Computed values

LiRaGaF6 (P312, trigonal) | DFT-r2SCAN | principal EFG component Vzz at the Li site 0.00 ×10²¹ V/m² | principal EFG component Vzz at the Ra site -22.4 ×10²¹ V/m² | EFG asymmetry (Ra) 0.00 | principal EFG component Vzz at the Ga site -0.48 ×10²¹ V/m² | EFG asymmetry (Ga) 0.00 | size of the Ga NMR quadrupolar coupling CQ 1.98 MHz
CaAgScTe3 (Cmcm) | r2SCAN+rVV10 | principal EFG component Vzz at the Sc site 1.69 ×10²¹ V/m² | EFG asymmetry (Sc) 0.45 | size of the Sc NMR quadrupolar coupling CQ 8.97 MHz | highest pure quadrupole resonance frequency of scandium 1.88 MHz
CaIrGa3 (I4mm) | DFT-r2SCAN | principal EFG component Vzz at the Ca site 2.48 ×10²¹ V/m² | EFG asymmetry (Ca) 0.00 | size of the Ca NMR quadrupolar coupling CQ 2.44 MHz | highest pure quadrupole resonance frequency of calcium 0.523 MHz
Rb2Co2PtS4 (Fmmm, orthorhombic) | DFT-r2SCAN | principal EFG component Vzz at the Rb site -3.02 ×10²¹ V/m² | EFG asymmetry (Rb) 0.06 | size of the Rb NMR quadrupolar coupling CQ 9.76 MHz | highest pure quadrupole resonance frequency of rubidium 4.88 MHz | principal EFG component Vzz at the Co site 11.3 ×10²¹ V/m² | EFG asymmetry (Co) 0.42
Mg2ZnGa (P4/mmm, tetragonal) | DFT-r2SCAN | principal EFG component Vzz at the Mg site -0.15 ×10²¹ V/m² | EFG asymmetry (Mg) 0.00 | size of the Mg NMR quadrupolar coupling CQ 0.707 MHz | highest pure quadrupole resonance frequency of magnesium 0.212 MHz | principal EFG component Vzz at the Zn site 0.60 ×10²¹ V/m² | EFG asymmetry (Zn) 0.00
C6H16MgO8 (P21/c) | r2SCAN+rVV10 | principal EFG component Vzz at the Mg site -0.48 ×10²¹ V/m² | EFG asymmetry (Mg) 0.75 | size of the Mg NMR quadrupolar coupling CQ 2.30 MHz | highest pure quadrupole resonance frequency of magnesium 0.633 MHz
BaHfGeO5 (C2/c) | DFT-r2SCAN | principal EFG component Vzz at the Ba site 18.0 ×10²¹ V/m² | EFG asymmetry (Ba) 0.63 | size of the Ba NMR quadrupolar coupling CQ 103 MHz | highest pure quadrupole resonance frequency of barium 54.7 MHz | principal EFG component Vzz at the Hf site -43.2 ×10²¹ V/m² | EFG asymmetry (Hf) 0.49
CrF3·9H2O (R3, rhombohedral) | r2SCAN+U+rVV10 | principal EFG component Vzz at the Cr site 0.39 ×10²¹ V/m² | EFG asymmetry (Cr) 0.00 | size of the Cr NMR quadrupolar coupling CQ 1.41 MHz | highest pure quadrupole resonance frequency of chromium 0.703 MHz | principal EFG component Vzz at the F site -1.35 ×10²¹ V/m² | EFG asymmetry (F) 0.79
Y3AuIn3Ge2 (P-62m, hexagonal) | DFT-r2SCAN | principal EFG component Vzz at the Y site 0.89 ×10²¹ V/m² | principal EFG component Vzz at the In site -6.31 ×10²¹ V/m² | EFG asymmetry (In) 0.38 | size of the In NMR quadrupolar coupling CQ 118 MHz | highest pure quadrupole resonance frequency of indium 19.4 MHz
CaVSb2O8 (Cmmm, orthorhombic) | r2SCAN+U | principal EFG component Vzz at the Ca site 2.80 ×10²¹ V/m² | EFG asymmetry (Ca) 0.49 | size of the Ca NMR quadrupolar coupling CQ 2.76 MHz | highest pure quadrupole resonance frequency of calcium 0.577 MHz | principal EFG component Vzz at the V site -8.50 ×10²¹ V/m² | EFG asymmetry (V) 0.07
HfMn4Al (F-43m, cubic) | DFT-r2SCAN | principal EFG component Vzz at the Hf site -5.33 ×10²¹ V/m² | EFG asymmetry (Hf) 0.00 | size of the Hf NMR quadrupolar coupling CQ 434 MHz | highest pure quadrupole resonance frequency of hafnium 93.1 MHz | principal EFG component Vzz at the Mn site -4.08 ×10²¹ V/m² | EFG asymmetry (Mn) 0.62
Zr6FeAl2H10 (P-62c, hexagonal) | DFT-r2SCAN | principal EFG component Vzz at the Fe site -1.66 ×10²¹ V/m² | EFG asymmetry (Fe) 0.00 | principal EFG component Vzz at the Al site 1.05 ×10²¹ V/m² | EFG asymmetry (Al) 0.00 | size of the Al NMR quadrupolar coupling CQ 3.73 MHz | highest pure quadrupole resonance frequency of aluminum 1.12 MHz
Ti2CoPt2CuAl2 (P-4m2) | DFT-r2SCAN | principal EFG component Vzz at the Ti site 0.68 ×10²¹ V/m² | EFG asymmetry (Ti) 0.65 | size of the Ti NMR quadrupolar coupling CQ 4.04 MHz | highest pure quadrupole resonance frequency of titanium 0.826 MHz
SrLaAgSe3 (Pnma, orthorhombic) | r2SCAN+rVV10 | principal EFG component Vzz at the La site 1.78 ×10²¹ V/m² | EFG asymmetry (La) 0.93 | size of the La NMR quadrupolar coupling CQ 8.88 MHz | highest pure quadrupole resonance frequency of lanthanum 1.73 MHz
Dy2Pd2Pb (P4/mbm, tetragonal) | DFT-r2SCAN | principal EFG component Vzz at the Pd site 11.3 ×10²¹ V/m² | EFG asymmetry (Pd) 0.29 | size of the Pd NMR quadrupolar coupling CQ 181 MHz | highest pure quadrupole resonance frequency of palladium 53.4 MHz | principal EFG component Vzz at the Pb site 21.0 ×10²¹ V/m² | EFG asymmetry (Pb) 0.00
BaPt2Se3 (P4_12_12, tetragonal) | r2SCAN+rVV10 | principal EFG component Vzz at the Ba site 4.23 ×10²¹ V/m² | EFG asymmetry (Ba) 0.79 | size of the Ba NMR quadrupolar coupling CQ 24.1 MHz | highest pure quadrupole resonance frequency of barium 13.3 MHz
PdSe2 (R-3m, rhombohedral) | r2SCAN+rVV10 | principal EFG component Vzz at the Se site -0.13 ×10²¹ V/m² | EFG asymmetry (Se) 0.04
V4CoAuC2 (P-6m2, hexagonal) | DFT-r2SCAN | principal EFG component Vzz at the Co site -6.47 ×10²¹ V/m² | size of the Co NMR quadrupolar coupling CQ 65.7 MHz | highest pure quadrupole resonance frequency of cobalt 14.1 MHz
ScPtGaSi (Amm2, orthorhombic) | DFT-r2SCAN | principal EFG component Vzz at the Ga site 3.17 ×10²¹ V/m² | EFG asymmetry (Ga) 0.41 | size of the Ga NMR quadrupolar coupling CQ 13.1 MHz | highest pure quadrupole resonance frequency of gallium 6.73 MHz | principal EFG component Vzz at the Si site 1.32 ×10²¹ V/m²
Ge2TeSe (R-3m, rhombohedral) | DFT-r2SCAN | principal EFG component Vzz at the Ge site -0.048 ×10²¹ V/m² | EFG asymmetry (Ge) 0.00 | size of the Ge NMR quadrupolar coupling CQ 0.225 MHz | highest pure quadrupole resonance frequency of germanium 0.038 MHz | principal EFG component Vzz at the Te site 4.37 ×10²¹ V/m² | EFG asymmetry (Te) 0.00
Li2MnSiS4 (I-4, tetragonal) | DFT-r2SCAN | principal EFG component Vzz at the Mn site -0.67 ×10²¹ V/m² | EFG asymmetry (Mn) 0.00 | size of the Mn NMR quadrupolar coupling CQ 5.37 MHz | highest pure quadrupole resonance frequency of manganese 1.61 MHz | principal EFG component Vzz at the Si site 0.17 ×10²¹ V/m² | EFG asymmetry (Si) 0.00
Ag2Zn6Ga3 (P-1) | DFT-r2SCAN | principal EFG component Vzz at the Ag site -3.25 ×10²¹ V/m² | EFG asymmetry (Ag) 0.95
PtRu2(NH3)10Cl10 (C2/m, monoclinic) | r2SCAN+rVV10 | principal EFG component Vzz at the Ru site -23.0 ×10²¹ V/m² | EFG asymmetry (Ru) 0.33 | size of the Ru NMR quadrupolar coupling CQ 256 MHz | highest pure quadrupole resonance frequency of ruthenium 75.0 MHz
Ta2V3Si (P63/mmc) | DFT-r2SCAN | principal EFG component Vzz at the Ta site -9.46 ×10²¹ V/m² | EFG asymmetry (Ta) 0.00 | size of the Ta NMR quadrupolar coupling CQ 725 MHz | highest pure quadrupole resonance frequency of tantalum 155 MHz | principal EFG component Vzz at the V site 1.04 ×10²¹ V/m² | EFG asymmetry (V) 0.95